Computed values

When trigonal cesium tellurite (#150) is calculated with r2SCAN+rVV10 and r2SCAN (remark: signs depend on the cell's orientation), the piezoelectric matrix element e11 (stress-charge form) is 0.29 C m⁻² and the piezoelectric matrix element e14 (stress-charge form) is 0.06 C m⁻².
We ran r2SCAN+rVV10 and r2SCAN on YBiTe3 (R3m) (remark: signs depend on the cell's orientation) and found that its piezoelectric matrix element e15 (stress-charge form) is 0.37 C m⁻², its piezoelectric matrix element e22 (stress-charge form) is 0.53 C m⁻², its piezoelectric matrix element e31 (stress-charge form) is 0.48 C m⁻² and its piezoelectric matrix element e33 (stress-charge form) is 0.89 C m⁻².